DFT results

C4H10O3Se3 in P1 was studied in r2SCAN+D4, where its unit cell volume (20 atoms) equals 245.2 Å³.

hexagonal Li3P in P63/mmc was studied in PBE, where its volume of the unit cell (Z = 2) equals 117.2 Å³.

Sr2FeIr4Ge3 in P-4m2 was studied in PBEsol, where its unit cell volume (Z = 1) equals 182.0 Å³.

Hf3V3C4 in P3m1 was studied in PBEsol, where its unit cell volume (Z = 1) equals 125.1 Å³.

Within PET-MAD-S 1.6 (machine-learned potential), Ta3Ru in Pm-3n is found to have a unit cell volume of 133.5 Å³, a number of formula units Z of 2 and a volume per atom of 16.68 Å³.

Co2Pt2Cu3 in R3m was studied in MACE-MPA-0 (machine-learned potential), where its volume of the conventional unit cell (hexagonal axes, Z = 3) equals 274.8 Å³.

Within HISS, La3Y3InGa2Ge3 in C2 is found to have a volume of the unit cell of 628.3 Å³ and a number of formula units Z of 2.

Within optB86b-vdW, PbC2NH8I2Br in P1 is found to have a cell volume of 253.8 Å³, a number of formula units Z of 1 and a volume per atom of 16.92 Å³.

Within PBE, AlCu in R-3m is found to have a unit cell volume (hexagonal axes, Z = 6) of 168.1 Å³.

TiPt6In in P4/mmm was studied in r2SCAN, where its unit cell volume (Z = 1) equals 124.8 Å³ and its volume per atom equals 15.60 Å³.

Within PBE, L12 PdCu3 in Pm-3m is found to have a unit cell volume of 51.52 Å³ and a number of formula units Z of 1.

ordered W0.5Mo0.5O3 in P6/mmm was studied in PET-OMAD-S (machine-learned potential), where its unit-cell volume equals 359.7 Å³, its number of atoms in the cell equals 24 and its volume per atom equals 14.99 Å³.

Within r2SCAN, Ba5Zn3Ga2Pb in P-6m2 is found to have a cell volume of 349.0 Å³ and a number of formula units Z of 1.

Within r2SCAN, MnVCo6Al4 in I4/mmm (remark: doubtful) is found to have a conventional cell volume of 277.2 Å³ and a number of atoms in the cell of 24.

Within r2SCAN, Cs2Rb3KBr6 in Cmmm is found to have a volume of the conventional unit cell of 876.2 Å³ and a number of formula units Z of 2.

Ti2InN MAX phase was studied in PBEsol, where its volume of the conventional unit cell (Z = 2) equals 112.1 Å³ and its volume per atom equals 14.02 Å³.